Calculated properties

RbLaGeS4 [P21, monoclinic]; r2SCAN+rVV10; unit cell volume: 382.2 Å³; number of atoms in the cell: 14; volume per atom: 27.30 Å³
Ti2CClF [P3m1, trigonal]; r2SCAN+rVV10; cell volume V: 66.30 Å³; number of formula units Z: 1; volume per atom: 13.26 Å³
FePdSb4 [P21/c, monoclinic]; r2SCAN+rVV10; cell volume V (Z = 2): 258.3 Å³; volume per atom: 21.52 Å³
Ca4P2ClI [R-3m, rhombohedral]; HSE06 hybrid DFT; unit-cell volume (hexagonal axes): 668.3 Å³; number of atoms in the cell: 24
La2GaYO6 [R-3]; r2SCAN meta-GGA; cell volume V (hexagonal axes): 406.9 Å³; number of formula units Z: 3; volume per atom: 13.56 Å³
Bi8PdRh3 [C2/m, monoclinic]; PET-MAD-S 1.6 (machine-learned potential); cell volume V: 603.5 Å³; number of atoms in the cell: 24
zinc-blende gallium(III) antimonide [F-43m, cubic]; PW91; volume of the conventional unit cell: 238.5 Å³; number of atoms in the cell: 8
C6H18SSi2 [C2/c, monoclinic]; rVV10; volume of the unit cell: 1050 Å³; number of atoms in the cell: 108
LaZn2GaGe [Imm2]; r2SCAN meta-GGA; volume of the unit cell (10 atoms): 196.1 Å³; volume per atom: 19.61 Å³
Mg2Zn2S3Se [P3m1, trigonal]; r2SCAN meta-GGA; cell volume: 175.3 Å³; number of formula units Z: 1
double perovskite caesium sodium bismuth chloride; HSEsol; unit cell volume: 1264 Å³; number of atoms in the cell: 40
demicheleite-(Cl) (bismuth thiochloride); PBE+D3(BJ); volume of the conventional unit cell: 302.1 Å³; number of formula units Z: 4
MgZrZn [P4/nmm, tetragonal]; HISS; cell volume: 118.8 Å³; number of formula units Z: 2
AuGaS2 [P-3m1, trigonal]; DFT (PBEsol); unit cell volume: 70.08 Å³; number of formula units Z: 1
CaAs3 [C2/m, monoclinic]; HSE06 hybrid DFT; unit-cell volume: 755.8 Å³; number of atoms in the cell: 32; volume per atom: 23.62 Å³
Hf2Pd2SiGe3 [Amm2, orthorhombic]; r2SCAN meta-GGA; unit cell volume: 274.3 Å³; number of formula units Z: 2
MgAu2O4 [I41/a, tetragonal]; DFT (PBEsol); unit-cell volume: 328.2 Å³; number of atoms in the cell: 28; volume per atom: 11.72 Å³
Na2WBr6 [Fm-3m, cubic]; MACE-MPA-0 (machine-learned potential); volume of the unit cell: 1162 Å³; number of atoms in the cell: 36
WZ aluminium arsenide; DFT-LDA; volume of the unit cell (Z = 2): 89.94 Å³
Mg3Hg3Se5S [Cm, monoclinic]; AM05; unit cell volume: 661.0 Å³; number of formula units Z: 2
BaAu2 [Cmmm, orthorhombic]; DFT (PBEsol); conventional cell volume: 163.0 Å³; number of atoms in the cell: 6
NaYbS2 [R-3m, rhombohedral]; HSEsol; volume of the unit cell (hexagonal axes): 256.9 Å³; number of formula units Z: 3
NbSn3S3Se5 [Pm, monoclinic]; rev-vdW-DF2; cell volume (12 atoms): 299.5 Å³
Cd2TeSe [I-42d, tetragonal]; HSE06 hybrid DFT; cell volume: 511.8 Å³; number of formula units Z: 4